amorphous Hf0.62Ti0.27Zr0.11O2
functional: DFT (r2SCAN)
remark: a learned potential made the glass
static relative permittivity: 21.513

amorphous Al0.58Hf0.42O1.71
functional: DFT (r2SCAN)
remark: a learned potential made the glass
static relative permittivity: 13.400

amorphous Sn0.52In0.48O1.76
functional: DFT (r2SCAN)
remark: a learned potential made the glass
static relative permittivity: 14.703

amorphous Si23Ge14Se63
functional: DFT (r2SCAN)
remark: a learned potential made the glass
static relative permittivity: 8.036

amorphous Si31Te69
functional: DFT (r2SCAN)
remark: a learned potential made the glass
static relative permittivity: 10.787

amorphous Zr0.76Al0.24O1.88
functional: DFT (r2SCAN)
remark: a learned potential made the glass
static relative permittivity: 20.441

amorphous As–Se (40 at.% As and 60 at.% Se)
functional: DFT (r2SCAN)
remark: a learned potential made the glass
static relative permittivity: 10.766

amorphous Zn52In26Sn15Si7 oxide
functional: DFT (r2SCAN)
remark: a learned potential made the glass
static relative permittivity: 13.643

amorphous silicon aluminum oxynitride (Al/(Si+Al) = 0.31, N/(N+O) = 0.4)
functional: DFT (r2SCAN)
remark: a learned potential made the glass
static relative permittivity: 7.036

amorphous Al0.36Mg0.29Hf0.25Ti0.1O1.53
functional: DFT (r2SCAN)
remark: a learned potential made the glass
static relative permittivity: 13.556

amorphous boron silicon oxynitride (Si/(B+Si) = 0.42, N/(N+O) = 0.28)
functional: DFT (r2SCAN)
remark: a learned potential made the glass
static relative permittivity: 4.150

amorphous Si95Zn5 oxide
functional: DFT (r2SCAN)
remark: a learned potential made the glass
static relative permittivity: 4.11